r2SCAN with HSE06 band edges predicts that the oxygen self-interstitial (O_i) in lead(II) zirconate (space group Pbam) (in the growth limit that most favours this defect) (remark: From another starting structure this defect rearranged the whole cell, so a lower form exists, its energies are upper limits, and its levels may be wrong) has a charge-state +1 formation energy (E_F at the VB maximum) of 1.62 eV, a charge-state 0 formation energy (E_F at the VB maximum) of 1.83 eV and a charge-state -2 formation energy (E_F at the VB maximum) of 4.56 eV. r2SCAN+U gives SrCuF4 (space group I4/mcm) a shear elastic modulus of 27 GPa and a modulus of elasticity in tension of 73 GPa. HSE06 gives KCuCl2F (space group I4/mcm) a calculated band gap of 3.2 eV. PBEsol predicts that TiNb3C2N2 (space group I4/mmm) has a compression modulus of 319 GPa. B1WC gives Rb3FeH6 (space group Fm-3m) a total magnetic moment per atom of 0.1 μB per atom. r2SCAN predicts that MgCd2Zn3S6 (space group P3m1) (remark: without LO-TO splitting) has a highest optical phonon frequency at Γ of 393 cm⁻¹. HSE06 predicts that antisite lead on the titanium sublattice (Pb_Ti) in pre-perovskite lead(II) titanate (space group I4/m) has a (2-/0) transition level above the valence band of 2.38 eV and a (2-/0) transition level below the conduction band of 1.13 eV. r2SCAN predicts that La2PdAl7 (space group I41md) has a mean La Bader volume of 23.3 Å³, a mean Pd Bader volume of 32.0 Å³ and a mean Al Bader volume of 18.4 Å³. r2SCAN predicts that Cd3BeS2Te2 (space group Pm) has a calculated minimum direct band gap of 0.827 eV. r2SCAN gives Y3NiPt2Pb3 (space group P-62m) a DOS at E_F with SOC of 0.40 per eV per atom. r2SCAN+rVV10 with HSE06 band edges gives substitutional aluminum on the magnesium site (Al_Mg) in Sr2MgAs2 (space group Cmc2_1) a (0/+) donor level above the valence band of 1.82 eV and a (0/+) donor level below the conduction band of 0.03 eV. r2SCAN predicts that Na7Ni3Al10O24 (space group Amm2) (remark: the magnetic order is undecided) has a total magnetic moment per atom of 0.1 μB per atom. r2SCAN+rVV10 predicts that Na3NpCl6 (space group R-3) has an n-type DOS effective mass of 26 m0, an effective DOS N_c (T = 300 K) of 3.4e+21 cm^-3, a splitting between the lowest CB and the next like-spin CB of 0.17 eV, an E_CBM(opposite spin) − E_CBM of 0.78 eV, a m_h* of 30 m0 and an effective hole mass for density of states calculations of 10 m0. r2SCAN predicts that B2 nickel monoaluminide (space group Pm-3m) has a dν/dP of the highest-wavenumber mode of 3.4 cm-1/GPa, a mode Grüneisen parameter γ(ω_max) of 1.93, a minimum mode Grüneisen parameter for frequencies at or above 50 cm-1 of 1.93 and a bulk modulus (K) of 177 GPa. Experiment gives it a bulk modulus of 166 GPa. MS-PBEl predicts that LiPtPd2 (space group P4/mmm) has an enthalpy of formation of -0.3 eV per atom. r2SCAN gives Sc4Pd5Pt4 (space group I4/m) an interband contribution to ε_2 at 3 eV of 16 and an interband contribution to ε_2 at 5 eV of 9.3. r2SCAN gives BeCdSi2As4 (space group I-4) (at 300 K) a median MFP of heat-carrying phonons of 290 nm, a v_median of heat-carrying phonons of 2.5 km/s and a median phonon lifetime (heat-carrying modes) of 100 ps. r2SCAN predicts that TaCo2Ni (space group P4/mmm) has a μ_Ta of -0.20 μB, a μ_Co of 0.64 μB and a μ_Ni of 0.11 μB. r2SCAN gives Rb4Ge3B6O17 (space group Cc) an elastic stiffness constant C46 of 1.8 GPa. HISS+SOC gives CaLa2P (space group R-3m) a calculated band gap of 0.0 eV. r2SCAN gives Sr2CoZnO2S2 (space group P3m1) a largest local magnetic moment (spin contribution) of 2.488 μB. r2SCAN predicts that Zr6GaP2 (space group P-62m) has a hyperbolic window width of 0.00 eV and an average imaginary part of the interband relative permittivity (800–2500 nm) of 33. r2SCAN gives largely disordered AlIr on amorphous Al2O3 with 2 O/nm² between them (remark: a learned potential made the glass; this method failed its lab check) an effective work function of the metal on the dielectric of 4.766 eV. r2SCAN predicts that Na2Mn2GeS6 (space group C2/m) has a conduction-band effective mass along b of 1.7 m0, an electron effective mass at 5° from the a axis of 3.2 m0 and an electron effective mass at 5° from c* of 19 m0.